DFT results

F$_3$InV in Pm-3m, #221
functional: r²SCAN+U
shear modulus G: 29.3 GPa
Young's modulus (Y): 78.2 GPa
lateral contraction ratio ν: 0.34
mass density: 5.04 g/cm³
bulk modulus B: 79.3 GPa
universal anisotropic index: 1.6

Hf$_2$Sc$_3$Sn$_3$ in Cmcm, #63
functional: r2SCAN
shear modulus G: 58 GPa
Young's modulus (Y): 144 GPa

Mg$_5$SSe$_4$ in Immm, #71
functional: r2SCAN
shear modulus G: 48.3 GPa
Young's modulus (Y): 117 GPa
lateral contraction ratio ν: 0.21
mass density: 3.92 g/cm³
bulk modulus B: 68.6 GPa
universal anisotropic index: 0.01

FLiO$_4$SiSr$_2$ in P2$_1$/m, #11
functional: r2SCAN
shear modulus G: 53.0 GPa
Young's modulus (Y): 133 GPa
lateral contraction ratio ν: 0.25
mass density: 4.30 g/cm³
bulk modulus B: 86.3 GPa
universal anisotropic index: 0.59

AlGa$_2$MgPt$_4$ in R-3m, #166
functional: r2SCAN
shear modulus G: 45.4 GPa
Young's modulus (Y): 124 GPa
lateral contraction ratio ν: 0.36
mass density: 13.4 g/cm³
bulk modulus B: 135 GPa
universal anisotropic index: 0.64

Fe$_9$Sc$_2$Zr in R-3m, #166
functional: r2SCAN
shear modulus G: 75.2 GPa
Young's modulus (Y): 189 GPa
lateral contraction ratio ν: 0.26
mass density: 6.67 g/cm³
bulk modulus B: 131 GPa
universal anisotropic index: 0.09

melilite-type Ba$_2$CoGe$_2$O$_7$
functional: r²SCAN+U
shear modulus G: 33.8 GPa
Young's modulus (Y): 89.2 GPa
lateral contraction ratio ν: 0.32
mass density: 5.00 g/cm³
bulk modulus B: 82.5 GPa
universal anisotropic index: 0.05

CuSb$_3$Ti$_2$ in P-4m2, #115
functional: PBEsol
shear modulus G: 58 GPa
Young's modulus (Y): 146 GPa

Cu$_3$H$_2$Mo$_2$O$_{10}$ in P-1, #2
functional: r²SCAN+U
shear modulus G: 27 GPa
Young's modulus (Y): 66 GPa

InNiSn in F-43m, #216
functional: r2SCAN
shear modulus G: 46.0 GPa
Young's modulus (Y): 119 GPa
lateral contraction ratio ν: 0.29
mass density: 8.27 g/cm³
bulk modulus B: 96.3 GPa
universal anisotropic index: 0.03

Ag2 Si1 Sr1 Te4 in I222, #23
functional: r²SCAN+rVV10
shear modulus G: 13.0 GPa
Young's modulus (Y): 34.6 GPa
lateral contraction ratio ν: 0.33
mass density: 5.81 g/cm³
bulk modulus B: 30.9 GPa
universal anisotropic index: 1.1

Sr6Mg23Bi in Fm-3m
functional: r2SCAN
shear modulus G: 19 GPa
Young's modulus (Y): 46 GPa

As$_2$LaMg$_2$ in P-3m1, #164
functional: r2SCAN
shear modulus G: 41.5 GPa
Young's modulus (Y): 103 GPa
lateral contraction ratio ν: 0.24
mass density: 4.65 g/cm³
bulk modulus B: 65.8 GPa
universal anisotropic index: 0.32

InMn$_2$Pd$_4$Sn in R-3m, #166
functional: r2SCAN
shear modulus G: 36.5 GPa
Young's modulus (Y): 101 GPa
lateral contraction ratio ν: 0.38
mass density: 9.82 g/cm³
bulk modulus B: 139 GPa
universal anisotropic index: 5.2

Ag$_3$PdSc$_4$ in P4/mmm, #123
functional: r2SCAN
shear modulus G: 34.2 GPa
Young's modulus (Y): 91.7 GPa
lateral contraction ratio ν: 0.34
mass density: 6.53 g/cm³
bulk modulus B: 95.6 GPa
universal anisotropic index: 0.40

Al$_3$CaCu$_2$ in Cmcm, #63
functional: r2SCAN
shear modulus G: 50.3 GPa
Young's modulus (Y): 124 GPa
lateral contraction ratio ν: 0.24
mass density: 3.93 g/cm³
bulk modulus B: 75.5 GPa
universal anisotropic index: 0.74